{"formula": "hexagonal calcium monotelluride", "sg": "P63/mmc, No. 194", "case": "under uniaxial strain of +0.5% in the [1-100] direction", "xc": "PET-OMat-S+D3(BJ) (machine-learned potential)", "total energy per atom referenced to zero strain [meV/atom]": 0.129, "σ (uniaxial, tension positive) [GPa]": 0.261}
{"formula": "rhombohedral Al2B2GaN5", "sg": "R3m, No. 160", "case": "-1.5% (0001) biaxial strain", "xc": "GGA-PBEsol", "total energy per atom referenced to zero strain [meV/atom]": 6.942, "average in-plane stress (tensile positive) [GPa]": -8.403}
{"formula": "monoclinic ordered Ga0.25Al0.75N", "sg": "C2/m, No. 12", "case": "-2% (001) biaxial strain", "xc": "r²SCAN", "total energy per atom referenced to zero strain [meV/atom]": 13.31, "average in-plane stress (tensile positive) [GPa]": -12.78}
{"formula": "rhombohedral AsCa2PS6", "sg": "R3, No. 146", "case": "-1% (0001) biaxial strain", "xc": "vdW-DF3-opt2", "total energy per atom referenced to zero strain [meV/atom]": 1.346, "average in-plane stress (tensile positive) [GPa]": -0.896}
{"formula": "orthorhombic ordered Sn0.4Ge0.6Se0.4Te0.6", "sg": "Imm2, No. 44", "case": "under uniaxial strain of -1.5% in the [001] direction", "xc": "r²SCAN", "total energy per atom referenced to zero strain [meV/atom]": 0.571, "σ (uniaxial, tension positive) [GPa]": -0.440}
{"formula": "Na3TeF", "sg": "Pm-3m", "case": "+3.6% uniaxial strain along [111], other dimensions held", "xc": "PET-OMAD-S (machine-learned potential)", "total energy per atom referenced to zero strain [meV/atom]": 4.200, "σ (uniaxial, tension positive) [GPa]": 1.748}
{"formula": "tetragonal ordered MgSe0.25Te0.75", "sg": "I-42m, No. 121", "case": "-1.6% (001) biaxial strain", "xc": "PET-OMat-S+D3(BJ) (machine-learned potential)", "total energy per atom referenced to zero strain [meV/atom]": 1.769, "average in-plane stress (tensile positive) [GPa]": -0.605}
{"formula": "hexagonal molybdenum digermanide", "sg": "P6222, No. 180", "case": "ε_biax = +1.5% in the (0001) plane, all other strains zero", "xc": "r²SCAN+D3(BJ)-ATM", "total energy per atom referenced to zero strain [meV/atom]": 7.986, "average in-plane stress (tensile positive) [GPa]": 5.472}
{"formula": "monoclinic Cd2Zr3O8 (cadmium zirconium oxide)", "sg": "C2/m, No. 12", "case": "uniaxially strained by -2.4% along [001], zero transverse strain", "xc": "r²SCAN", "total energy per atom referenced to zero strain [meV/atom]": 6.587, "σ (uniaxial, tension positive) [GPa]": -6.252}
{"formula": "FePt6Ni", "sg": "P4/mmm", "case": "-2% biaxial strain in the (001) plane", "xc": "SevenNet-l3i5 (machine-learned potential)", "total energy per atom referenced to zero strain [meV/atom]": 10.82, "average in-plane stress (tensile positive) [GPa]": -6.319}
{"formula": "magnesium aluminum oxide spinel", "sg": "Fd-3m, No. 227", "case": "-1% (110) biaxial strain", "xc": "MACE-MPA-0 (machine-learned potential)", "total energy per atom referenced to zero strain [meV/atom]": 2.368, "average in-plane stress (tensile positive) [GPa]": -3.942}
{"formula": "trigonal In5GaP6 (indium gallium phosphide)", "sg": "P3m1, No. 156", "case": "+2% (0001) biaxial strain", "xc": "GGA-PBEsol", "total energy per atom referenced to zero strain [meV/atom]": 8.459, "average in-plane stress (tensile positive) [GPa]": 2.687}
{"formula": "orthorhombic La2NiCuSi4 (lanthanum nickel copper silicide)", "sg": "Amm2, No. 38", "case": "+1.2% (001) biaxial strain", "xc": "MACE-MPA-0 (machine-learned potential)", "total energy per atom referenced to zero strain [meV/atom]": 2.428, "average in-plane stress (tensile positive) [GPa]": 1.734}
{"formula": "ScAlCl6 (scandium aluminum chloride)", "case": "atomically thin sheet, +0.75% in-plane biaxial strain", "xc": "r²SCAN", "total energy per atom referenced to zero strain [meV/atom]": 0.325, "average in-plane stress (tensile positive) [N/m]": 0.326}
{"formula": "monoclinic ordered Ge0.5Sn0.5S0.25Te0.625Se0.125", "sg": "P2/m, No. 10", "case": "-1.5% (001) biaxial strain", "xc": "GGA-PBEsol", "total energy per atom referenced to zero strain [meV/atom]": 3.149, "average in-plane stress (tensile positive) [GPa]": -1.275}
{"formula": "chalcopyrite magnesium silicon diphosphide", "sg": "I-42d, No. 122", "case": "under uniaxial strain of +1% in the [110] direction", "xc": "SevenNet-0 (machine-learned potential)", "total energy per atom referenced to zero strain [meV/atom]": 0.447, "σ (uniaxial, tension positive) [GPa]": 0.675}
{"formula": "Mn2AlB2 MAB phase", "sg": "Cmmm", "case": "-1.2% biaxial strain in the (001) plane", "xc": "PET-OMat-S (machine-learned potential)", "total energy per atom referenced to zero strain [meV/atom]": 4.115, "average in-plane stress (tensile positive) [GPa]": -6.133}
{"formula": "HfSiO4", "sg": "I41/amd", "case": "+1% uniaxial strain along [001]", "xc": "SevenNet-l3i5 (machine-learned potential)", "total energy per atom referenced to zero strain [meV/atom]": 1.207, "σ (uniaxial, tension positive) [GPa]": 3.513}
{"formula": "rhombohedral AsB2Sb", "sg": "R3m, No. 160", "case": "ε_biax = +2.4% in the (0001) plane, all other strains zero", "xc": "PBEsol+D3", "total energy per atom referenced to zero strain [meV/atom]": 16.16, "average in-plane stress (tensile positive) [GPa]": 6.822}
{"formula": "Ga5P3As2", "sg": "C2", "case": "+1.12% shear strain between [010] and [001]", "xc": "GFN1-xTB (tight binding)", "total energy per atom referenced to zero strain [meV/atom]": 0.391, "tangential stress [GPa]": 0.494}
{"formula": "Ga2GeTe", "sg": "I-42d", "case": "+1% biaxial strain in the (001) plane", "xc": "PET-OMat-S (machine-learned potential)", "total energy per atom referenced to zero strain [meV/atom]": 1.184, "average in-plane stress (tensile positive) [GPa]": 0.673}
{"formula": "rhombohedral Cl2GeLa2", "sg": "R-3m, No. 166", "case": "+1.6% (0001) biaxial strain", "xc": "PET-MAD-S 1.6+D3(BJ) (machine-learned potential)", "total energy per atom referenced to zero strain [meV/atom]": 3.592, "average in-plane stress (tensile positive) [GPa]": 1.165}
{"formula": "tetragonal ordered CoGa0.8Al0.2", "sg": "P4/mmm, No. 123", "case": "under uniaxial strain of +0.75% in the [110] direction", "xc": "r²SCAN", "total energy per atom referenced to zero strain [meV/atom]": 0.582, "σ (uniaxial, tension positive) [GPa]": 2.033}
{"formula": "orthorhombic ordered Sn0.125Si0.875", "sg": "Amm2, No. 38", "case": "under uniaxial strain of +0.75% in the [001] direction", "xc": "r²SCAN", "total energy per atom referenced to zero strain [meV/atom]": 0.445, "σ (uniaxial, tension positive) [GPa]": 0.884}